DFT results

Calculations on a PtSe2(0001) contact to CaF2(111) with r2SCAN+rVV10 with HSE06 band edges (remark: this method failed a lab check: a barrier's change between two metals on one substrate) yield an electron barrier of 4.98 eV and a hole barrier of 4.51 eV. Calculations on diamond-structured C(001) covered by Ru(0001) with r2SCAN+rVV10 with HSE06 band edges yield an electron barrier of 4.50 eV. With r2SCAN+rVV10 with HSE06 band edges, we obtain for an AlTi4N3(0001) contact to ZrOS(110) (remark: this method failed a lab check: a barrier's change between two metals on one substrate) an electron barrier of 0.771 eV and a hole barrier of 2.71 eV. With r2SCAN+rVV10 with HSE06 band edges, we obtain for an Ag(111) contact to BaSb2O6(10-11) (remark: this method failed a lab check: a barrier's change between two metals on one substrate) an electron barrier of 1.37 eV and a hole barrier of 3.49 eV. Calculations on Pm-3m NdZn(100) on R-3m BaTiF6(10-10) with r2SCAN+rVV10 with HSE06 band edges (remark: this method failed a lab check: a barrier's change between two metals on one substrate; 4f levels left out) yield an electron barrier of 0.48 eV and a hole barrier of 6.16 eV. With r2SCAN with HSE06 band edges, we obtain for RhSi on Si(001), with segregated Hf (remark: this method failed its lab check) an electron barrier of 0.56 eV and a hole barrier of 0.56 eV. With r2SCAN+rVV10 with HSE06 band edges, we obtain for PdSe2 monolayer supported on CuZn(110) (remark: the sheet didn't stay whole; this method failed a lab check: a barrier's change between two contacts, against spectra) an electron barrier of 1.189 eV and a hole barrier of 1.056 eV. With r2SCAN+rVV10 with HSE06 band edges, we obtain for P6/mmm TaB2(10-12) on Fm-3m CaO(100) (remark: this method failed a lab check: a barrier's change between two metals on one substrate) an electron barrier of 1.16 eV and a hole barrier of 4.15 eV.